| compound | space group | functional | result |
|---|---|---|---|
| Ti2PbCaO6 | No. 26 | PBEsol | magnetic moment per formula unit 0.00 μB |
| Mn3YbBa4O12 | No. 166 | r2SCAN+U | magnetic moment 1.0 μB/formula unit |